According to r²SCAN+U, V4O7F5 (space group P1) has a single-crystal elastic constant C44 of 45.9 GPa, a single-crystal elastic constant C55 of 63.2 GPa, a single-crystal elastic constant C66 of 39.7 GPa, a single-crystal elastic constant C14 of -19.3 GPa, a single-crystal elastic constant C15 of 11.6 GPa and a single-crystal elastic constant C16 of -3.6 GPa. According to r²SCAN+U, MnPtRh₂O₆ (space group R3, No. 146) (temperature: 300) (remark: without scattering by spins) has a largest eigenvalue of κ_lat (r2SCAN+U, phonon BTE, T = 300 K) of 22.94 W/(m K), an orientation-averaged κph at 300 K with all elements monoisotopic (Boltzmann transport, r2SCAN with a Hubbard U correction) of 21.92 W/(m K), a κph,a (300 K, r2SCAN+U BTE) of 22.94 W/(m K), a lattice contribution to the thermal conductivity along b at 300 K (Peierls–Boltzmann equation, r2SCAN with a Hubbard U correction) of 22.94 W/(m K) and a r²SCAN+U Boltzmann transport lattice thermal conductivity κ_lat along [001] at 300 K of 19.75 W/(m K). According to r²SCAN+rVV10, K₃OI (space group Pm-3m, No. 221) has a bulk modulus K of 24 GPa. At the r2SCAN level, RuPdIn₂ (space group P4/mmm, No. 123) shows a number of electrons in occupied 5p states per In atom of 2.0 and a centroid of the occupied In 5p PDOS (EF = 0) of -3.96 eV. At the r²SCAN+SOC level, electrons in Sr2ScNbO6 (space group C2/m) shows an absolute Seebeck coefficient S(T = 600 K) at doping level N = 1e+18 cm⁻³ of -701 μV K⁻¹, an absolute Seebeck coefficient S(T = 600 K) at doping level N = 1e+19 cm⁻³ of -504 μV K⁻¹, an absolute Seebeck coefficient S(T = 600 K) at doping level N = 1e+20 cm⁻³ of -313 μV K⁻¹ and an absolute Seebeck coefficient S(T = 600 K) at doping level N = 1e+21 cm⁻³ of -147 μV K⁻¹. According to r²SCAN+rVV10, Mo₂Te₃Se (space group P-6m2, No. 187) has a vibrational Helmholtz free energy at 50 K of 31 meV atom⁻¹, a vibrational Helmholtz free energy at 100 K of 27 meV atom⁻¹, a vibrational Helmholtz free energy at 200 K of 8 meV atom⁻¹, a vibrational Helmholtz free energy at 298 K of -22 meV atom⁻¹, a vibrational Helmholtz free energy at 600 K of -156 meV atom⁻¹ and a vibrational Helmholtz free energy at 1000 K of -394 meV atom⁻¹. According to BEEF-vdW, the (110) surface of IrAu8 (space group I4/mmm) (6.1 Å film) has a mean density of states in a window of roughly ±0.2 eV centred on EF of 0.595 states/eV per atom. According to r²SCAN+rVV10 shifted to the HSE06 gap, Ag₅BiTe₄ (space group Pmmn, No. 59) has a computed blueshift of the absorption onset from the bandgap of 0.28 eV, an energy at which direct absorption first reaches 10 per micrometre of 1.56 eV, a direct optical absorption coefficient α at λ = 589 nm of 44 per μm and a theoretical maximum power conversion efficiency of a 0.5 μm thick solar cell from direct absorption of 7.7 %.